ZnSrSSe [R3m]; DFT-PBEsol; volume of the conventional unit cell (hexagonal axes, 12 atoms): 266.9 Å³
InPt2Ti [P4/mmm]; hybrid DFT (HSE06); conventional cell volume (Z = 1): 66.71 Å³
ScBa2LiSi2 [P-4m2]; r2SCAN+rVV10; volume of the unit cell: 166.9 Å³; number of atoms in the cell: 6; volume per atom: 27.81 Å³
Hg2V [I4/mmm]; HSEsol; conventional cell volume (Z = 2): 107.9 Å³; volume per atom: 17.98 Å³
AlLaH6 [R-3m]; DFT-PBEsol; unit cell volume (hexagonal axes): 224.0 Å³; number of atoms in the cell: 24
InAu8 [I4/mmm]; DFT (r2SCAN); cell volume V (18 atoms): 322.2 Å³
InSbSeTe2 [Imm2]; rev-vdW-DF2; unit cell volume (Z = 4): 603.5 Å³
FeB-type lanthanum monosilicide [Pnma]; DFT (r2SCAN); cell volume V: 206.7 Å³; number of formula units Z: 4
La3Ca2Ge3 [P63/mcm]; DFT-PBEsol; volume of the conventional unit cell (16 atoms): 450.6 Å³
Al2BeCaLi2N4 [Pc]; HSEsol; cell volume V: 199.2 Å³; number of atoms in the cell: 20
TiZr48Si15 [P1]; DFT (r2SCAN); cell volume V (64 atoms): 1330 Å³
Al4CdSb4S [R3m]; hybrid DFT (HSE06); unit cell volume (hexagonal axes, Z = 3): 859.2 Å³
Ge3Si5 [Pmm2]; PET-OMat-S (machine-learned potential); volume of the conventional unit cell: 172.2 Å³; number of formula units Z: 1
Cd2SSe [R-3m]; PET-OMAD-S (machine-learned potential); unit cell volume (hexagonal axes): 252.4 Å³; number of formula units Z: 3
WTiSi4 [P4/mmm]; DFT (r2SCAN); volume of the unit cell (6 atoms): 82.02 Å³
MoFeTe2 [P3m1]; r2SCAN+rVV10; volume of the unit cell: 92.88 Å³; number of atoms in the cell: 4; volume per atom: 23.22 Å³
Zn3SeTe2 [Imm2]; MACE-MPA-0 (machine-learned potential); volume of the conventional unit cell (12 atoms): 331.8 Å³
Ni7PdSi8 [Cm]; GFN1-xTB (tight binding) (remark: doubtful: it relaxed to a cell whose proportions differ from the given one's by over 8%); cell volume: 453.9 Å³; number of atoms in the cell: 32
CsRbPtCl6 [F-43m]; DFT (r2SCAN); unit cell volume: 1046 Å³; number of atoms in the cell: 36; volume per atom: 29.05 Å³
GaLaN2 [P3121]; hybrid DFT (HSE06); conventional cell volume: 181.1 Å³; number of formula units Z: 3
Li4TiS4 [P-43m]; HSEsol; unit cell volume: 185.6 Å³; number of formula units Z: 1
HeSiO2 [P-4m2]; PBE0; unit-cell volume (4 atoms): 63.40 Å³; volume per atom: 15.85 Å³
Al5GaNAs5 [P3m1]; DFT (r2SCAN); unit cell volume: 247.3 Å³; number of atoms in the cell: 12; volume per atom: 20.61 Å³
Pb3S2Se [Immm]; r2SCAN+rVV10; volume of the unit cell (Z = 2): 325.5 Å³
CrLiS2 [Fd-3m]; r2SCAN+rVV10; unit-cell volume (64 atoms): 997.1 Å³
BeCoB [Cmcm]; DFT (r2SCAN); unit cell volume (12 atoms): 89.28 Å³
Hf2S3Se [Cm]; PBEsol+D3(BJ); conventional cell volume: 251.0 Å³; number of formula units Z: 2; volume per atom: 20.92 Å³
MgV2O2F8 [C2/m]; rVV10; unit cell volume: 371.4 Å³; number of formula units Z: 2
Al3Mg8Cu4GeSe16 [P-42m]; r2SCANh; volume of the conventional unit cell (64 atoms): 1544 Å³
Mg3WN4 [C2/m]; MACE-MPA-0 (machine-learned potential); volume of the unit cell (32 atoms): 409.4 Å³; volume per atom: 12.79 Å³
rhombohedral sulfur; HSE06+D3; volume of the conventional unit cell (hexagonal axes): 402.8 Å³; number of atoms in the cell: 18
SmRbSe2 [R-3m]; r2SCAN+rVV10; unit cell volume (hexagonal axes, Z = 3): 375.7 Å³